ensemble Monte Carlo (on r²SCAN's valleys corrected by HSE06) gives orthorhombic HgCd₂SeS₂ (Imm2, orthorhombic) (bands: hse06, direction: fastest, kelvin: 300, field: 100, length: 50) a peak electron drift velocity of 1.98 10⁷ cm/s, a field required for 90% of maximum electron velocity of 23 kV/cm, an average electron transit velocity for the first 50 nm traveled in a 100 kV/cm field of 3.58 10⁷ cm/s and a longitudinal electron mobility (∥ E, Monte Carlo) of 910 cm²/(V s).

ensemble Monte Carlo (on r²SCAN's valleys corrected by HSE06) gives triclinic AgBe₃AlTe₅ (P1, triclinic) (bands: hse06, direction: fastest, kelvin: 300, field: 100, length: 50) a peak electron drift velocity of 0.84 10⁷ cm/s, a field required for 90% of maximum electron velocity of 77 kV/cm, a percentage fall in electron velocity from its maximum on doubling the field of 8 %, an electron vd (100 kV/cm) of 0.82 10⁷ cm/s, an ensemble-averaged electron energy at a field strength of 100 kV/cm of 0.094 eV and an average electron transit velocity for the first 50 nm traveled in a 100 kV/cm field of 0.82 10⁷ cm/s.